Calculated properties

crystal & symmetry & theory & energy of formation [eV/atom] \\
\hline
CoTiCl$_{5}$ & C2/m & r2SCAN+U+rVV10 & -1.53 \\